DFT results

We ran r2SCAN+rVV10 on silicon disulfide (110) [Ibam] grown on Ba₂ZrO₄(110) [I4/mmm] and found that its work of separation is 0.27 J/m², its shortest distance across is 2.96 Å and its interface dipole is -0.33 eV.

When NaH₂Cl₃ [P2₁/m] is calculated with HSE06, the theoretical least direct gap is 6.65 eV and the theoretical band gap with spin-orbit coupling is 6.64 eV.

We ran r2SCAN+rVV10 on NaLa4Se5 [I4/m] and found that its theoretical band gap is 0.00 eV.

When Rb₁₀Ca₂O₇ [P1] is calculated with r²SCAN, the volume is 24.6 Å³/atom.

When Sr₃Ag₂Sn₄ [C2/m] is calculated with r²SCAN, the unscreened plasma energy of free electrons is 3.08 eV, the least unscreened plasma energy over polarisations is 1.86 eV, the lowest plasmon is 11.60 eV, the sunlight absorbed by an opaque piece is 52 %, the daylight through a 10 nm film is 26 % and the width of hyperbolic range is 0.00 eV.

We ran r2SCAN+rVV10 on HgAsP [R3m] and found that its energy above hull is 63 meV/atom, its cohesive energy is 2.39 eV/atom, its density is 6.85 g/cm³ and its formation energy with spin-orbit coupling is 0.084 eV/atom.

We ran r²SCAN on CaScSeS [R3m] and found that its lowest optical phonon at the zone centre (negative if imaginary) is 173.8 cm⁻¹.

We ran r²SCAN on FeCu₂Ga₄ [I4/mmm] (remark: doubtful: a missing or small moment may come from starting with too little spin, or none) and found that its lowest optical phonon at the zone centre (negative if imaginary) is 74.08 cm⁻¹.

We ran HSE06 on Na2InYIBr5 [P1] (on the lattice of Na2InSbIBr5) and found that its theoretical smallest direct gap is 4.037 eV.

When KSbI₄ [C2/m] (+0.75% isotropic strain within the (100) plane) is calculated with MACE-MPA-0+D3(BJ) (machine-learned potential), the volume is 43.5 Å³/atom.

When SrCa₂P [R-3m] is calculated with r2SCAN+rVV10, the absorption of a small sphere in water (400 to 700 nm) is 30 μm²/μm³ and the absorption of a small sphere in water (700 to 1350 nm) is 16 μm²/μm³.

We ran r²SCAN on Ti₂Cu₃Al₃ [Pmmm] and found that its field gradient Vzz (Ti) is 0.35 ×10²¹ V/m², its field gradient's asymmetry (Ti) is 0.41, its quadrupole coupling size (Ti) is 2.07 MHz and its highest NQR line (Ti) is 0.437 MHz.

When Cu3AsSe2S2 [P-42m] (2 + 2 superlattice) is calculated with r²SCAN, the density is 5.119 g/cm³, the mean distance to the nearest neighbour is 2.316 Å, the lattice constant a is 5.402 Å, the lattice constant c is 10.84 Å, the mean distance from S to its 4 nearest neighbours is 2.292 Å and the mean distance from Se to its 4 nearest neighbours is 2.396 Å.

We ran r²SCAN on RbHo(SeO₄)₂ [P-3] and found that its electron density of states mass is 0.60 m_e, its effective density of conduction states at 300 K is 1.2e+19 per cm³, its distance to the next conduction band is 1.22 eV, its hole mass is 10 m_e, its hole density of states mass is 18 m_e and its effective density of valence states at 300 K is 2e+21 per cm³.

We ran SevenNet-0 (machine-learned potential) on ZnMoN₂ [P3m1] and found that its formation energy is 0.06 eV/atom.

When PtTe₂F [C2/m] is calculated with r2SCAN+rVV10, the bulk over shear modulus is 2.20, the longitudinal sound speed is 2.71 km/s, the transverse sound speed is 1.44 km/s, the mean sound speed is 1.61 km/s, the Debye temperature is 170 K and the minimum lattice thermal conductivity is 0.39 W/(m K).

When aluminum phosphide (110) [F-43m] grown on AlGaAs₂(100) [P-4m2] [zincblende (110)] is calculated with r2SCAN+rVV10, the work of separation is 2.13 J/m², the shortest distance across is 2.38 Å and the interface dipole is 0.07 eV.

We ran r²SCAN on Cs₂NaRuF₆ [Fm-3m] and found that its distance to the next valence band of its spin is 0.00 eV.

When V₆MnIn [Pm-3] is calculated with r²SCAN, the Curie temperature is 426 K, the mean field temperature is 598 K and the magnon bandwidth is 306 meV.

When RbCuCrTeSeS [P2₁/m] is calculated with r²SCAN, the volume is 24.7 Å³/atom.

When ZrPdAg [I4mm] is calculated with MACE-MPA-0 (machine-learned potential), the shear modulus (Hill average) is 48.13 GPa, the Young's modulus (Hill average) is 129.1 GPa, the elastic constant C11 is 154.2 GPa, the elastic constant C12 is 129.4 GPa, the elastic constant C13 is 99.07 GPa and the elastic constant C33 is 267.7 GPa.

When C on Si's site next to F on O's site in α-quartz SiO2 [P3221] is calculated with r²SCAN (remark: the host may rearrange around F_O(0)), the binding energy (positive if they attract) (C_Si(0) + F_O(0) → C_Si–F_O(0)) is 2.55 eV.

We ran r2SCAN+rVV10 on BaSrSeS [R3m] and found that its bulk modulus is 46 GPa.

We ran r2SCAN+rVV10 on Rb₂PbNpS₄ [P2/m] and found that its electron density of states mass is 12 m_e, its effective density of conduction states at 300 K is 1.1e+21 per cm³, its distance to the next conduction band of its spin is 0.03 eV, its hole mass is 0.92 m_e, its hole density of states mass is 1.4 m_e and its effective density of valence states at 300 K is 4e+19 per cm³.